{"compound": "Sc2Rh5B2Sb", "space_group": "#127", "method": "r2SCAN meta-GGA", "D(EF) with spin-orbit interaction [per eV per atom]": 0.28}
{"compound": "Cs2TlTeSe", "space_group": "P21/m", "method": "r2SCAN+rVV10", "D(EF) with spin-orbit interaction [per eV per atom]": 0.14}
{"compound": "Ca2Au5Si2", "space_group": "#123", "method": "r2SCAN meta-GGA", "D(EF) with spin-orbit interaction [per eV per atom]": 0.30}
{"compound": "Ta3WSeS7", "space_group": "#160", "method": "r2SCAN+rVV10", "D(EF) with spin-orbit interaction [per eV per atom]": 0.46}
{"compound": "VCoPdPt", "space_group": "#119", "method": "r2SCAN meta-GGA", "D(EF) with spin-orbit interaction [per eV per atom]": 0.51}
{"compound": "Pt3Au2In8", "space_group": "Cmmm", "method": "r2SCAN meta-GGA", "D(EF) with spin-orbit interaction [per eV per atom]": 0.33}
{"compound": "Ti2MnPt", "space_group": "P4/mmm", "method": "r2SCAN meta-GGA", "D(EF) with spin-orbit interaction [per eV per atom]": 0.88, "E_coh with spin-orbit coupling [eV atom⁻¹]": 4.98}
{"compound": "LaHgGe", "space_group": "#12", "method": "r2SCAN meta-GGA", "D(EF) with spin-orbit interaction [per eV per atom]": 0.47}
{"compound": "Pd4Au3Al2", "space_group": "#12", "method": "r2SCAN meta-GGA", "D(EF) with spin-orbit interaction [per eV per atom]": 0.32}
{"compound": "Ni21Sn2P6", "space_group": "#225", "method": "r2SCAN meta-GGA", "D(EF) with spin-orbit interaction [per eV per atom]": 0.24}
{"compound": "BaPbTc2O8", "space_group": "#12", "method": "r2SCAN meta-GGA", "D(EF) with spin-orbit interaction [per eV per atom]": 0.36}
{"compound": "SrPt2Sb2", "space_group": "#139", "method": "r2SCAN meta-GGA", "D(EF) with spin-orbit interaction [per eV per atom]": 0.38}
{"compound": "Ba2PtAu", "space_group": "#38", "method": "r2SCAN meta-GGA", "D(EF) with spin-orbit interaction [per eV per atom]": 0.56}
{"compound": "TiV5W6", "space_group": "#71", "method": "r2SCAN meta-GGA", "D(EF) with spin-orbit interaction [per eV per atom]": 0.95, "E_coh with spin-orbit coupling [eV atom⁻¹]": 6.14}
{"compound": "La4IrGe3", "space_group": "#25", "method": "r2SCAN meta-GGA", "D(EF) with spin-orbit interaction [per eV per atom]": 0.77}
{"compound": "Mg2PtZn3", "space_group": "#166", "method": "r2SCAN meta-GGA", "D(EF) with spin-orbit interaction [per eV per atom]": 0.26, "E_coh with spin-orbit coupling [eV atom⁻¹]": 2.64}
{"compound": "WCrAl", "space_group": "Pnma", "method": "r2SCAN meta-GGA", "D(EF) with spin-orbit interaction [per eV per atom]": 0.08, "E_coh with spin-orbit coupling [eV atom⁻¹]": 4.91}
{"compound": "ordered W0.25Mo0.75", "space_group": "#63", "method": "r2SCAN meta-GGA", "D(EF) with spin-orbit interaction [per eV per atom]": 0.49}
{"compound": "ThSbTe", "space_group": "#129", "method": "r2SCAN+rVV10", "D(EF) with spin-orbit interaction [per eV per atom]": 0.42}
{"compound": "Ba12RhAu5", "space_group": "C2/m", "method": "r2SCAN+rVV10", "D(EF) with spin-orbit interaction [per eV per atom]": 0.74}
{"compound": "ReAl12", "space_group": "#204", "method": "r2SCAN meta-GGA", "D(EF) with spin-orbit interaction [per eV per atom]": 0.19}
{"compound": "WPd12Zn3", "space_group": "#123", "method": "r2SCAN meta-GGA", "D(EF) with spin-orbit interaction [per eV per atom]": 0.66}
{"compound": "ZrTe2S", "space_group": "#11", "method": "r2SCAN+rVV10", "D(EF) with spin-orbit interaction [per eV per atom]": 0.18}
{"compound": "Sc3Hf3TaN8", "space_group": "R-3m", "method": "r2SCAN meta-GGA", "D(EF) with spin-orbit interaction [per eV per atom]": 0.14, "E_coh with spin-orbit coupling [eV atom⁻¹]": 6.98}